Simulation summary

At the r2SCAN + SOC level, p-type conduction in Ag₂SrSiSe₄ [I222] (remark: The undoped crystal's own electrons and holes change the coefficient by 10 μV/K or more up to 10¹⁸ per cm³ at 900 K, and the second set's often at heavier doping and lower temperature too. Those values hang on the gap, and on giving electrons and holes the same relaxation time. r2SCAN usually makes a gap too narrow. HSE06 gives these bands a gap of 0.97 eV) shows a peak thermoelectric power factor per relaxation time at 300 K of 2.7 ×10¹⁰ W/(m K² s), a peak thermoelectric power factor per relaxation time at 600 K of 7.3 ×10¹⁰ W/(m K² s) and a peak thermoelectric power factor per relaxation time at 900 K of 13 ×10¹⁰ W/(m K² s).
At the r²SCAN level, AgBaSeF [P4/nmm] shows a pressure coefficient of the band gap dE_g/dP of 51.5 meV/GPa, a computed hydrostatic deformation potential of the gap (dE_g/dlnV) of -2.68 eV, a computed aV (lowest direct gap) of -2.68 eV and a bulk modulus of 52.0 GPa.
According to r²SCAN, Ru₂InO₆ [P-3m1] has a partial DOS of In 5s states at EF per eV and In atom of 0.007, a partial DOS of In 5p states at EF per eV and In atom of 0.019, a partial DOS of Ru 4d states at EF per eV and Ru atom of 0.87 and a partial DOS of O 2p states at EF per eV and O atom of 0.16.
According to r²SCAN, NbTiB₄ [P6/mmm] has a bulk modulus of 278 GPa.
According to HSE06, NaMnC₂O₆ [P-1] has a computed bandgap energy of 2.99 eV.
At the HSE06 + SOC level, electrons in the conduction band of HgAsP [R3m] shows a peak thermoelectric power factor per relaxation time at 300 K of 22 ×10¹⁰ W/(m K² s), a peak thermoelectric power factor per relaxation time at 600 K of 66 ×10¹⁰ W/(m K² s) and a peak thermoelectric power factor per relaxation time at 900 K of 110 ×10¹⁰ W/(m K² s).
At the r2SCAN+rVV10 level, GeTeS [C2/c] shows a cell volume per atom of 30.4 A^3/atom.
At the r²SCAN level, a neutral Ge-on-Se antisite in Ge4SSeTe2 [R3m] (32-atom cell, from the pure elements) (remark: doubtful) shows a formation energy of 1.63 eV.
According to r2SCAN+U + SOC, electrons in the conduction band of heterogenite-3R (CoO₂H) has a Seebeck coefficient at 300 K and a carrier concentration of 1e+18 cm⁻³ of -686 μV/K, a Seebeck coefficient at 300 K and a carrier concentration of 1e+19 cm⁻³ of -488 μV/K, a Seebeck coefficient at 300 K and a carrier concentration of 1e+20 cm⁻³ of -293 μV/K and a Seebeck coefficient at 300 K and a carrier concentration of 1e+21 cm⁻³ of -121 μV/K.
At the PBE0-1/3 level, Li₄AgNBr₂ [R-3m] shows a bulk modulus of 41 GPa.
According to r²SCAN, SnAuZr₄C₂ [P-6m2] has a bulk modulus of 145 GPa.
At the r2SCAN+U level, Cu₂Tl₃O₄ [C2/c] shows a ΔHf of -0.71 eV atom⁻¹.